Calculations on tetragonal MnLiAgAsTe4 (space group I-4) with DFT-r2SCAN yield a cell volume V of 501.1 Å³ and a number of formula units Z of 2.
With MACE-MPA-0 (machine-learned potential), we obtain for PdGa (space group Pm-3m) a cell volume V (Z = 1) of 29.95 Å³.
Calculations on Ga4TeSeS2 (space group P3m1) with PET-OMAD-S+D3(BJ) (machine-learned potential) yield a cell volume V of 180.5 Å³ and a number of atoms in the cell of 8.
With DFT-PBEsol, we obtain for tetragonal ZnMg2S3 (space group I-4m2) a cell volume V of 256.6 Å³ and a number of formula units Z of 2.